First-principles data

When Ti$_3$O$_3$N$_2$ in Cmcm, orthorhombic is calculated with DFT-r2SCAN, the strongest Raman line is 496 cm-1, the strongest Raman line percent of area is 21, the strongest Raman line efficiency is 2800 ×10⁻⁹ per cm per sr, the total Raman efficiency is 13000 ×10⁻⁹ per cm per sr and the mean electronic permittivity is 7.72.

When ML indium monoselenide on an antimony(0001) electrode is calculated with r2SCAN+rVV10, the unrelaxed work of separation is 0.224 J/m², the spacing is 3.376 Å, the work function of the contact is 4.512 eV and the change of vacuum level on adding the sheet is 0.044 eV.

When CaYPtSi$_3$ in Imm2, orthorhombic is calculated with DFT-r2SCAN, the elastic constant (C11) is 107 GPa, the elastic constant (C12) is 79.9 GPa, the elastic constant (C13) is 70.0 GPa, the elastic constant (C22) is 139 GPa, the elastic constant (C23) is 76.5 GPa and the elastic constant (C33) is 228 GPa.

When Lu(SeO$_3$)Cl in Pnma, orthorhombic is calculated with DFT-r2SCAN, the rms displacement at 298 K (Lu, a) is 0.098 Å, the rms displacement at 298 K (Lu, b) is 0.076 Å, the rms displacement at 298 K (Lu, c) is 0.080 Å, the rms displacement at 298 K (Se, a) is 0.092 Å, the rms displacement at 298 K (Se, b) is 0.094 Å and the rms displacement at 298 K (Se, c) is 0.094 Å.

We ran DFT-r2SCAN on Ag2PdO2 in Immm (at 300 K) and found that its lattice thermal conductivity is 4.7 W/(m K), its isotopically pure lattice thermal conductivity is 4.8 W/(m K), its lattice thermal conductivity in 100 nm grains is 4.4 W/(m K), its lattice thermal diffusivity is 1.8 mm²/s, its isochoric heat capacity is 2.67 MJ/(m³ K) and its heat capacity weighted anharmonic linewidth percent of frequency is 5.9.

When interstitial Cu in α-quartz SiO2 in P3221 is calculated with PBE0 (remark: the host may rearrange around Cu_i(-1)), the transition level above valence band (+1/-1) is 6.25 eV.

We ran DFT-r2SCAN on Na$_2$Zn$_2$O$_3$ in P2$_1$/c, monoclinic and found that its elastic constant (C11) is 140 GPa, its elastic constant (C12) is 53.4 GPa, its elastic constant (C13) is 49.6 GPa, its elastic constant (C22) is 117 GPa, its elastic constant (C23) is 71.3 GPa and its elastic constant (C33) is 134 GPa.

We ran DFT-r2SCAN on La$_3$Ni$_4$Ge$_2$Si$_2$ in Immm, orthorhombic and found that its mean Bader basin volume (La) is 21.3 Å³, its mean Bader basin volume (Ni) is 16.1 Å³, its mean Bader basin volume (Ge) is 22.9 Å³ and its mean Bader basin volume (Si) is 16.5 Å³.

We ran DFT-r2SCAN on Pd$_4$AuAl in Cmmm, orthorhombic and found that its interband ε2 (0.5 eV) is 56, its interband ε2 (0.75 eV) is 45, its interband ε2 (1 eV) is 38, its interband ε2 (1.25 eV) is 29, its interband ε2 (1.5 eV) is 23 and its interband ε2 (2 eV) is 17.

We ran DFT-r2SCAN on AgSeO3 in P21/m (with the lattice vectors of AgTeO3) and found that its mean distance to the nearest neighbour is 1.882 Å and its mean distance from the Se site to its first shell of neighbours is 1.841 Å.

When Au$_2$PbP$_2$ in Cmcm, orthorhombic is calculated with DFT-r2SCAN, the elastic constant (C11) is 128 GPa, the elastic constant (C12) is 41.8 GPa, the elastic constant (C13) is 42.8 GPa, the elastic constant (C22) is 211 GPa, the elastic constant (C23) is 70.5 GPa and the elastic constant (C33) is 213 GPa.

When Ni8RuS8 in Fm-3m is calculated with DFT-r2SCAN, the mean spins with what they induce (Ni) is 0.27 μB.

We ran vdW-DF-cx on C$_{16}$H$_{14}$IN$_3$Se$_2$ in P1, triclinic and found that its electron effective mass is 4.23 electron masses.

When BaHg$_2$O$_2$Cl$_2$ in P4/mbm, tetragonal is calculated with DFT-r2SCAN, the electron Frohlich coupling is 2.42, the electron polaron binding is 66 meV, the electron polaron mass is 0.64 m_e, the hole Frohlich coupling is 4.11, the hole polaron binding is 114 meV and the hole polaron mass is 3.2 m_e.

We ran r2SCAN+D3 on fayalite (iron orthosilicate) (remark: D3 may have made this false) and found that its spin moment of Fe is 3.42 μB. In the lab, it shows an ordered moment of 4 μB (fayalite, for Fe, 10 K, M2 site, neutron diffraction).

When Na$_2$PtZrO$_5$ in Pnma, orthorhombic is calculated with DFT-r2SCAN, the density is 6.42 g/cm³ and the cohesive energy is 5.18 eV/atom.

We ran DFT-r2SCAN on Zr$_3$Rh$_4$Ge$_4$ in Immm, orthorhombic and found that its interband ε2 (3 eV) is 15 and its interband ε2 (5 eV) is 9.9.

When Rb$_3$Sc$_3$ThTe$_8$ in R$\bar{3}$m, rhombohedral is calculated with r2SCAN+rVV10, the isochoric specific heat at 298 K is 0.222 J/(g K).

We ran DFT-r2SCAN on B on Al's site next to Zr on Al's site in wurtzite AlN in P63mc and found that its transition level above valence band (+2/+1) is -0.24 eV, its transition level above valence band (+1/0) is 3.75 eV and its transition level above valence band (0/-1) is 4.40 eV.

When Au$_8$CdCu$_5$Zn$_2$ in Cm, monoclinic (small pair separation) is calculated with DFT-r2SCAN, the density of states within about 0.4 eV of the Fermi level is 0.292 states/eV per atom and the interaction energy of the pair (negative for attraction) is -0.215 eV.

When W$_4$Mn$_3$Cr$_5$Ge$_2$Si$_2$ in Fmm2, orthorhombic is calculated with r2SCAN+rVV10, the formation energy is 0.05 eV per atom.

We ran DFT-r2SCAN on MoRhPd$_2$ in R3m, rhombohedral and found that its absorption of a small sphere in water (400 to 700 nm) is 8.4 μm²/μm³ and its absorption of a small sphere in water (700 to 1350 nm) is 2.3 μm²/μm³.

We ran DFT-HSE06 on C$_{10}$H$_2$Cl$_4$F$_3$NO$_2$ in P$\bar{1}$, triclinic and found that its computed least direct gap is 3.63 eV and its computed band gap with spin-orbit coupling is 3.61 eV.

When the Ba$_2$InRuO$_6$ (100) surface in Fm$\bar{3}$m, cubic (O termination above 2 Ba, from the bulk band edges) is calculated with DFT-r2SCAN, the surface electron affinity is 2.05 eV.

We ran rev-vdW-DF2 on Pb at the Pt position (PbPt) in 1T-platinum diselenide in P$\bar{3}$m1, trigonal (site fraction 1/9) (remark: doubtful: it relaxed to a cell whose proportions differ from the given one's by over 8%) and found that its density of states within about 0.4 eV of the Fermi level is 0.332 states/eV per atom.

We ran WC on Sc at the Ca position (ScCa) in cubic antiperovskite Ca$_3$GeO in Pm$\bar{3}$m, cubic (site fraction 1/24) (remark: doubtful) and found that its net spin moment of the cell is 0.233 μB and its largest spin moment on one atom is 0.104 μB.

We ran r2SCAN+rVV10 on C$_9$H$_{12}$O$_5$ in P2$_1$, monoclinic and found that its electrons per atom (filled shells, C 2p) is 2.6, its band centre from the valence band top (filled shells, C 2p) is -4.89 eV, its electrons per atom (filled shells, H 1s) is 0.7, its band centre from the valence band top (filled shells, H 1s) is -4.89 eV, its electrons per atom (filled shells, O 2p) is 4.5 and its band centre from the valence band top (filled shells, O 2p) is -3.47 eV.

We ran r2SCAN+rVV10 on Sn$_{0.48}$Zn$_{0.37}$Ge$_{0.15}$O$_{1.63}$ glass (remark: a learned potential made the glass) and found that its mean Born charge (Ge) is 3.54 e, its mean Born charge (O) is -2.03 e, its mean Born charge (Sn) is 4.07 e and its mean Born charge (Zn) is 2.22 e.

We ran DFT-r2SCAN on GdAgIn in P$\bar{6}$2m, hexagonal (remark: doubtful: it includes the strain energy of another functional's geometry) and found that its formation energy is -0.46 eV per atom.

When F at the S position (FS) in Mg$_3$HgS$_4$ in P$\bar{4}$3m, cubic is calculated with r2SCAN with HSE06 band edges, the transition level above valence band (+1/-1) is 2.25 eV and the transition level below conduction band (+1/-1) is 0.73 eV.

We ran DFT-r2SCAN on ScZrRhCu in F$\bar{4}$3m, cubic and found that its volume is 17.2 Å³ per atom.

When BeInVF6 in P1 is calculated with r2SCAN+U+rVV10 shifted to the HSE06 gap, the onset of direct absorption at 1 per μm is 2.99 eV, the computed onset above band gap is 0.00 eV, the direct absorption at 589 nm is 0.00 per μm and the efficiency of an ideal solar cell 0.5 μm thick by direct absorption is 3.9 %.